DFT results

According to r²SCAN+U, scaled to measurement, Ca3Ga3TaSi2O14 [P321] has an Eem(Mn²⁺) from r²SCAN+U of 2.07 eV. At the r²SCAN+U, scaled to measurement level, strontium calcium fluoride (Sr2CaF6) [P3112] shows an Eem(Mn²⁺) from r²SCAN+U of 2.38 eV. According to r²SCAN+U, scaled to measurement, SrCaBN2F [Pnma] has an Eem(Mn²⁺) from r²SCAN+U of 2.08 eV. At the r²SCAN+U, scaled to measurement level, Sr2SbAs3O12 [P-31m] shows an Eem(Mn²⁺) from r²SCAN+U of 2.58 eV. At the r²SCAN+U, scaled to measurement level, silver cadmium chloride (Ag2Cd3Cl8) [R-3m] shows an Eem(Mn²⁺) from r²SCAN+U of 1.84 eV.